First-principles data

With DFT-r2SCAN, we obtain for Y3Au4In7 [#12] a resistivity times mean free path along worst axis of 40.1 ×10⁻¹⁶ Ω m².
With DFT-r2SCAN, we obtain for LaAg9Zn3 [#12] a resistivity times mean free path along worst axis of 15.9 ×10⁻¹⁶ Ω m².
Calculations on Tb5Tl3 [#140] with DFT-r2SCAN yield a resistivity times mean free path along worst axis of 64.4 ×10⁻¹⁶ Ω m².
With DFT-r2SCAN, we obtain for Ca3Zn2Ge4 [#12] a resistivity times mean free path along worst axis of 76.7 ×10⁻¹⁶ Ω m².
With DFT-r2SCAN, we obtain for Ti3Pd5 [#72] a resistivity times mean free path along worst axis of 24.3 ×10⁻¹⁶ Ω m².
Calculations on HfTiBiP [#164] with DFT-r2SCAN yield a resistivity times mean free path along worst axis of 47.3 ×10⁻¹⁶ Ω m².
Calculations on LaHfCo6B4 [#47] with DFT-r2SCAN yield a resistivity times mean free path along worst axis of 105 ×10⁻¹⁶ Ω m².
With DFT-r2SCAN, we obtain for YAlB4 [#55] a resistivity times mean free path along worst axis of 37.8 ×10⁻¹⁶ Ω m².
Calculations on FrCs8 [#139] with DFT-r2SCAN yield a resistivity times mean free path along worst axis of 39.0 ×10⁻¹⁶ Ω m².
Calculations on Ca3Ag8Sn [#160] with DFT-r2SCAN yield a resistivity times mean free path along worst axis of 30.1 ×10⁻¹⁶ Ω m².
Calculations on BaSrAl4 [Imm2] with DFT-r2SCAN yield a resistivity times mean free path along worst axis of 105 ×10⁻¹⁶ Ω m².
With DFT-r2SCAN, we obtain for ZnIn3 [#123] a resistivity times mean free path along worst axis of 8.73 ×10⁻¹⁶ Ω m².